With r2SCAN, we obtain for Ag<sub>2</sub>ZnSiTe<sub>4</sub>(110) in I-4, No. 82 a *CO adsorption energy ΔE from r2SCAN of -0.44 eV, a *H<sub>2</sub>O adsorption energy ΔE from r2SCAN of -0.93 eV and a r2SCAN adsorption energy difference (CO minus H<sub>2</sub>O) of 0.49 eV.